First-principles data

According to r2SCAN+rVV10, non-crystalline Si25.9P4.9Al2O67.2 (remark: a learned potential made the glass; the cells have voids; this method failed its lab check; its conductivities tend to be low) has a κ_AF(600 K) of 1.09 W m-1 K-1.
At the r2SCAN+rVV10 level, non-crystalline Si23.9Mg10.8Al2.6O62.6 (remark: a learned potential made the glass; this method failed its lab check; its conductivities tend to be low) shows a κ_AF(600 K) of 1.20 W m-1 K-1.
According to r2SCAN+rVV10, non-crystalline Pb14.4Nb12.2Bi11.4O62 (remark: a learned potential made the glass; this method failed its lab check; its conductivities tend to be low) has a κ_AF(100 K) of 0.246 W m-1 K-1, a κ_AF(150 K) of 0.317 W m-1 K-1, a κ_AF(200 K) of 0.370 W m-1 K-1, a κ_AF(250 K) of 0.409 W m-1 K-1, a κ_AF(400 K) of 0.471 W m-1 K-1 and a κ_AF(500 K) of 0.491 W m-1 K-1.
At the r2SCAN+rVV10 level, non-crystalline SiC0.099 (density 2.411 g/cm³) (remark: a learned potential made the glass; this method failed its lab check; its conductivities tend to be low) shows a κ_AF(100 K) of 0.430 W m-1 K-1, a κ_AF(150 K) of 0.575 W m-1 K-1, a κ_AF(200 K) of 0.659 W m-1 K-1, a κ_AF(250 K) of 0.709 W m-1 K-1, a κ_AF(400 K) of 0.774 W m-1 K-1 and a κ_AF(500 K) of 0.792 W m-1 K-1.
According to r2SCAN+rVV10, non-crystalline Hf18.3Si8.1La3.7Ti3.7O66 (remark: a learned potential made the glass; this method failed its lab check; its conductivities tend to be low) has a κ_AF(600 K) of 0.792 W m-1 K-1.
According to r2SCAN+rVV10, non-crystalline Ga19.5Sn8.9Zn7Zr3.5O61.1 (remark: a learned potential made the glass; this method failed its lab check; its conductivities tend to be low) has a κ_AF(600 K) of 0.981 W m-1 K-1.
According to r2SCAN+rVV10, amorphous Hf79Ba12Al9 oxide (remark: a learned potential made the glass; this method failed its lab check; its conductivities tend to be low) has a κ_AF(600 K) of 0.858 W m-1 K-1.
At the r2SCAN+rVV10 level, non-crystalline germanium-tellurium-selenium (40 at.% Ge, 36 at.% Te and 24 at.% Se) (remark: a learned potential made the glass; this method failed its lab check; its conductivities tend to be low) shows a κ_AF(100 K) of 0.142 W m-1 K-1, a κ_AF(150 K) of 0.148 W m-1 K-1, a κ_AF(200 K) of 0.151 W m-1 K-1, a κ_AF(250 K) of 0.152 W m-1 K-1, a κ_AF(400 K) of 0.154 W m-1 K-1 and a κ_AF(500 K) of 0.154 W m-1 K-1.
At the r2SCAN+rVV10 level, non-crystalline germanium-arsenic-tellurium (24 at.% Ge, 30 at.% As and 46 at.% Te) (remark: a learned potential made the glass; this method failed its lab check; its conductivities tend to be low) shows a κ_AF(600 K) of 0.133 W m-1 K-1.
According to r2SCAN+rVV10, non-crystalline In28.3Zn14.6O57.1 (remark: a learned potential made the glass; this method failed its lab check; its conductivities tend to be low) has a κ_AF(100 K) of 0.450 W m-1 K-1, a κ_AF(150 K) of 0.579 W m-1 K-1, a κ_AF(200 K) of 0.666 W m-1 K-1, a κ_AF(250 K) of 0.725 W m-1 K-1, a κ_AF(400 K) of 0.813 W m-1 K-1 and a κ_AF(500 K) of 0.838 W m-1 K-1.
According to r2SCAN+rVV10, non-crystalline antimony-tellurium-selenium (5 at.% Sb, 47 at.% Te and 48 at.% Se) (remark: a learned potential made the glass; this method failed its lab check; its conductivities tend to be low) has a κ_AF(100 K) of 0.137 W m-1 K-1, a κ_AF(150 K) of 0.142 W m-1 K-1, a κ_AF(200 K) of 0.144 W m-1 K-1, a κ_AF(250 K) of 0.145 W m-1 K-1, a κ_AF(400 K) of 0.146 W m-1 K-1 and a κ_AF(500 K) of 0.146 W m-1 K-1.
According to r2SCAN+rVV10, non-crystalline Pb9.8O62.9Bi2.8Si24.5 (remark: a learned potential made the glass; this method failed its lab check; its conductivities tend to be low) has a κ_AF(100 K) of 0.278 W m-1 K-1, a κ_AF(150 K) of 0.369 W m-1 K-1, a κ_AF(200 K) of 0.434 W m-1 K-1, a κ_AF(250 K) of 0.483 W m-1 K-1, a κ_AF(400 K) of 0.572 W m-1 K-1 and a κ_AF(500 K) of 0.605 W m-1 K-1.
At the r2SCAN+rVV10 level, non-crystalline Sn19.7Ga9.1Zn9.1O62.1 (remark: a learned potential made the glass; this method failed its lab check; its conductivities tend to be low) shows a κ_AF(600 K) of 0.928 W m-1 K-1.
At the r2SCAN+rVV10 level, non-crystalline Si19.2Al18.5O54.9N7.5 (remark: a learned potential made the glass; this method failed its lab check; its conductivities tend to be low) shows a κ_AF(600 K) of 1.35 W m-1 K-1.
According to r2SCAN+rVV10, non-crystalline Al17Hf7.2Zr6.9Si5.1O63.8 (remark: a learned potential made the glass; this method failed its lab check; its conductivities tend to be low) has a κ_AF(100 K) of 0.393 W m-1 K-1, a κ_AF(150 K) of 0.587 W m-1 K-1, a κ_AF(200 K) of 0.736 W m-1 K-1, a κ_AF(250 K) of 0.847 W m-1 K-1, a κ_AF(400 K) of 1.03 W m-1 K-1 and a κ_AF(500 K) of 1.09 W m-1 K-1.
At the r2SCAN+rVV10 level, amorphous As5Se95 (remark: a learned potential made the glass; this method failed its lab check; its conductivities tend to be low) shows a κ_AF(600 K) of 0.135 W m-1 K-1.
At the r2SCAN+rVV10 level, non-crystalline antimony-selenium-sulfur (17 at.% Sb, 73 at.% Se and 10 at.% S) (remark: a learned potential made the glass; this method failed its lab check; its conductivities tend to be low) shows a κ_AF(600 K) of 0.137 W m-1 K-1.
According to r2SCAN+rVV10, non-crystalline Hf20.2Zr9.9Al4.9Ba3O44.6N17.3 (remark: a learned potential made the glass; this method failed its lab check; its conductivities tend to be low) has a κ_AF(600 K) of 0.900 W m-1 K-1.
At the r2SCAN+rVV10 level, amorphous In39Zn32Sn29 oxide (remark: a learned potential made the glass; this method failed its lab check; its conductivities tend to be low) shows a κ_AF(600 K) of 0.898 W m-1 K-1.
According to r2SCAN+rVV10, amorphous Zr63Si29Y8 oxide (remark: a learned potential made the glass; this method failed its lab check; its conductivities tend to be low) has a κ_AF(600 K) of 1.01 W m-1 K-1.
According to r2SCAN+rVV10, amorphous Ti59Al18Zr18Si5 oxide (remark: a learned potential made the glass; this method failed its lab check; its conductivities tend to be low) has a κ_AF(100 K) of 0.494 W m-1 K-1, a κ_AF(150 K) of 0.731 W m-1 K-1, a κ_AF(200 K) of 0.908 W m-1 K-1, a κ_AF(250 K) of 1.04 W m-1 K-1, a κ_AF(400 K) of 1.25 W m-1 K-1 and a κ_AF(500 K) of 1.31 W m-1 K-1.
According to r2SCAN+rVV10, non-crystalline Hf28Zr5.3O66.7 (remark: a learned potential made the glass; this method failed its lab check; its conductivities tend to be low) has a κ_AF(100 K) of 0.426 W m-1 K-1, a κ_AF(150 K) of 0.592 W m-1 K-1, a κ_AF(200 K) of 0.719 W m-1 K-1, a κ_AF(250 K) of 0.812 W m-1 K-1, a κ_AF(400 K) of 0.960 W m-1 K-1 and a κ_AF(500 K) of 1.01 W m-1 K-1.
According to r2SCAN+rVV10, amorphous Hf63Zr27Y10 oxide (remark: a learned potential made the glass; this method failed its lab check; its conductivities tend to be low) has a κ_AF(600 K) of 1.04 W m-1 K-1.
According to r2SCAN+rVV10, non-crystalline Sn23.3Zn9.1Ge4O63.6 (remark: a learned potential made the glass; this method failed its lab check; its conductivities tend to be low) has a κ_AF(600 K) of 0.901 W m-1 K-1.